1. tetragonal bismuth antimonate (BiSbO4) (space group I41/a): HISS (remark: doubtful: the cell is unstable against strain in DFT) elastic constant C11 226.9 GPa, elastic constant C12 152.5 GPa, elastic constant C13 87.45 GPa, elastic constant C33 191.3 GPa, elastic constant C44 38.58 GPa
2. rhombohedral InB4P5 (space group R3m): PET-OMat-S (machine-learned potential) (remark: doubtful: the cell is unstable against strain in DFT) elastic constant C11 242.6 GPa, elastic constant C12 51.89 GPa, elastic constant C13 11.83 GPa, elastic constant C33 101.0 GPa, elastic constant C44 -33.90 GPa